Calculated properties

W₁₅TaB₁₆ (C2, No. 5)
functional: r2SCAN
volume of the unit cell: 665.0 Å³
number of atoms in the cell: 64

Re₇B₃ (P6₃mc, No. 186)
functional: r2SCAN
volume of the unit cell: 238.2 Å³
number of atoms in the cell: 20
volume per atom: 11.91 Å³

CuPd₃O (Pm3̄m, No. 221)
functional: PBEsol
volume of the unit cell: 67.64 Å³
number of formula units Z: 1
volume per atom: 13.53 Å³

Al₃Ga₃NAs₅ (Pm, No. 6)
functional: PET-MAD-S 1.6 (machine-learned potential)
volume of the unit cell: 244.1 Å³
number of atoms in the cell: 12
volume per atom: 20.34 Å³

Ag2AlGaSe4 (Ama2)
functional: PBE
volume of the unit cell (32 atoms): 827.6 Å³

K2Sc2SnO6 (C2/m)
functional: r2SCAN
volume of the unit cell (22 atoms): 328.5 Å³

Ti₄CaSrSn₂O₁₂ (I4/mmm, No. 139)
functional: LDA
volume of the unit cell: 457.4 Å³
number of formula units Z: 2

AlInAs₂ (P3̄m1, No. 164)
functional: MACE-MPA-0 (machine-learned potential)
volume of the unit cell (4 atoms): 85.24 Å³

SnMgSeO₆ (P312, No. 149)
functional: PBEsol
volume of the unit cell: 99.98 Å³
number of atoms in the cell: 9

AlHfNb (Imma, No. 74)
functional: PET-OMat-S (machine-learned potential)
remark: doubtful: it relaxed to a cell whose proportions differ from the given one's by over 8%
volume of the unit cell: 233.1 Å³
number of formula units Z: 4
volume per atom: 19.42 Å³

NbMoS2Se2 (P-6m2)
functional: r2SCAN+rVV10
volume of the unit cell: 120.5 Å³
number of formula units Z: 1

Al₂CuAg₂ (R3̄m, No. 166)
functional: MACE-MPA-0 (machine-learned potential)
volume of the unit cell (hexagonal axes): 236.6 Å³
number of atoms in the cell: 15

Pd₈Ru (I4/mmm, No. 139)
functional: LDA
remark: doubtful
volume of the unit cell: 253.5 Å³
number of formula units Z: 2
volume per atom: 14.08 Å³

Nb₂LiRbS₆ (R32, No. 155)
functional: MACE-MPA-0 (machine-learned potential)
volume of the unit cell (hexagonal axes, 30 atoms): 658.7 Å³

CdSnO2 (Imma)
functional: r2SCAN+D3(BJ)
volume of the unit cell (Z = 4): 267.9 Å³
volume per atom: 16.75 Å³

Ru₄Fe₂Ti₃Si₃ (Imm2, No. 44)
functional: vdW-DF2
volume of the unit cell: 327.6 Å³
number of atoms in the cell: 24
volume per atom: 13.65 Å³

Nb₂CuTl₃Se₁₂ (P2₁/c, No. 14)
functional: r2SCAN
volume of the unit cell (72 atoms): 1997 Å³

Ti₂Cs₃Cl₉ (P6₃/mmc, No. 194)
functional: r2SCAN+rVV10
volume of the unit cell (Z = 2): 799.4 Å³

Na2MgSnTe4 (I-42m)
functional: r2SCAN+rVV10
volume of the unit cell: 489.6 Å³
number of atoms in the cell: 16

Y₃P₂Te (P3̄m1, No. 164)
functional: r2SCAN
volume of the unit cell (Z = 1): 149.4 Å³

Sn₃Al₂N₄ (P3m1, No. 156)
functional: r2SCAN+rVV10
volume of the unit cell (72 atoms): 1219 Å³

NiBa₃P₂ (Pnma, No. 62)
functional: r2SCAN+rVV10
volume of the unit cell: 675.4 Å³
number of formula units Z: 4

InAg₂Mg (Fm3̄m, No. 225)
functional: r2SCAN
volume of the unit cell: 299.5 Å³
number of formula units Z: 4

InPdBaSi₂ (I4mm, No. 107)
functional: PBEsol
volume of the unit cell (Z = 2): 217.6 Å³